DFT results

LaYScMg [F4̄3m, No. 216] by DFT (r2SCAN) => number of electrons in occupied 5d states per La atom 2.9, mean energy of the filled lanthanum 5d states measured from the Fermi level -1.20 eV, number of electrons in occupied 4f states per La atom 0.1, mean energy of the filled lanthanum 4f states measured from the Fermi level -0.55 eV, number of electrons in occupied 4d states per Y atom 2.2, mean energy of the filled yttrium 4d states measured from the Fermi level -0.98 eV
VSb₂Se₄ [C2/m, No. 12] by r2SCAN+rVV10 => C11 52.3 GPa, C12 28.4 GPa, C13 17.1 GPa, C22 93.7 GPa, C23 16.6 GPa, C33 23.5 GPa
CaLaAuGa [P4̄3m, No. 215] by DFT-PBEsol => atomic volume 24.7 A^3/atom
SrLaZn₂Sb₂ [P3̄m1, No. 164] by PET-MAD-S 1.6 (machine-learned potential) (remark: without LO-TO splitting) => highest-frequency Γ mode without LO–TO splitting 176 cm-1
Zn₄P₆N₁₂S [I4̄3m, No. 217] by r2SCAN+SOC => SOC-corrected r2SCAN band gap 4.79 eV
ScHf₂NiCu₂Al₃ [Amm2, No. 38] by DFT (r2SCAN) (remark: metallic, and in good metals electrons carry most of the heat) => bulk modulus divided by modulus of rigidity 1.88, P-wave velocity VP 5.43 km/s, S-wave velocity VS 3.03 km/s, vm 3.37 km/s, ΘD 399 K, κph,min 1.0 W/m-K
Sc₃AuZn₂ [P4/mmm, No. 123] by DFT (r2SCAN) => Sc-3d N(EF) per eV per Sc atom 0.98, Au-5d N(EF) per eV per Au atom 0.077, Zn-3d N(EF) per eV per Zn atom 0.018
ZrCuGe2 [P4/nmm] by DFT (r2SCAN) => mean imaginary dielectric constant ε₂ due to interband transitions at wavelengths of 800 to 2500 nm 28
Ni₄AuSe₈ [F4̄3m, No. 216] by DFT (r2SCAN) => CIELAB lightness L* 74, color coordinate a* 3, b* coordinate in CIELAB colour space 4, C* 5
ZrScZn₄ [P6₃mc, No. 186] by r2SCAN+SOC => atomic volume 16.5 A^3/atom
ScTi₃N₅ [Cm, No. 8] by DFT (r2SCAN) => D_calc 4.18 g/cm^3, E_coh 6.40 eV/atom
AgZn₂WO₆ [P1, No. 1] by DFT (r2SCAN) => total magnetic moment per atom 0.00 Bohr magnetons per atom
CaAgBi [P6₃/mmc, No. 194] by r2SCAN+SOC (remark: The undoped crystal's own electrons and holes change the coefficient by 10 μV/K or more up to 10²⁰ per cm³ at 300 K, up to 10²⁰ at 600 K and up to 10²⁰ at 900 K, and the second set's often at heavier doping and lower temperature too. Those values, of which some even have their sign reversed, hang on the overlap, and on giving electrons and holes the same relaxation time. r2SCAN can close a real gap. HSE06 gives these bands no gap) => Seebeck coefficient at zero doping and 300 K with 1/τ(E) ∝ DOS(E) 0 uV/K, Seebeck coefficient at zero doping and 600 K with 1/τ(E) ∝ DOS(E) 20 uV/K, Seebeck coefficient at zero doping and 900 K with 1/τ(E) ∝ DOS(E) 21 uV/K
cubic Xe (111) on hexagonal BN (0001) by r2SCAN+rVV10 => work of interfacial separation 0.19 J/m2, minimum interfacial distance 3.95 Å, interface dipole (ID) 0.06 eV
CuGaTeSe [I212121] by r2SCAN+rVV10 => bulk modulus 64 GPa
D023 MnPd3 [I4/mmm] by PBEsol+DMFT at 600 K with a fixed double counting => magnetic-ion share of the DMFT DOS at the gap edge where that share is smaller (0 if gapless or if a wide band sets the gap) 0.00 %
ThRu3Si2 [P63/mcm] by DFT (r2SCAN) => enthalpy of formation -0.77 eV/atom
cubic Y₂O₃ (110) on orthorhombic YAlO₃ (001) by r2SCAN+rVV10 => work of interfacial separation 2.28 J/m2, minimum interfacial distance 1.88 Å, interface dipole (ID) -1.56 eV
FeIr₇ [Fm3̄m, No. 225] by BEEF-vdW (remark: not the ground state) => lowest zone-center optical phonon frequency (negative if imaginary) 83.77 cm-1
RbBaPS₄ [Pnma, No. 62] by r2SCAN+rVV10 => root-mean-square displacement of Rb along one axis at 298 K 0.193 Å, root-mean-square displacement of Ba along one axis at 298 K 0.120 Å, root-mean-square displacement of P along one axis at 298 K 0.115 Å, root-mean-square displacement of S along one axis at 298 K 0.141 Å
single-layer HfS₂ contacted by TiC (100) by r2SCAN+rVV10 => unrelaxed interfacial cleavage energy 0.548 J/m2, interlayer spacing at the contact 2.85 Å, contact work function 4.66 eV, vacuum level (VL) shift due to the added sheet 0.432 eV
Au2Se [Pn-3m] by DFT-PBEsol => bulk modulus 66 GPa
Hg₃Bi₄Sb₂ [P1̄, No. 2] by r2SCAN+rVV10 => ρλ along the worst axis 61.1 ×10⁻¹⁶ Ω m²
(H₃S)(BF₄) [P1̄, No. 2] by r2SCAN+rVV10 => E_hull 0.0 meV/atom, E_coh 4.03 eV/atom, D_calc 2.11 g/cm^3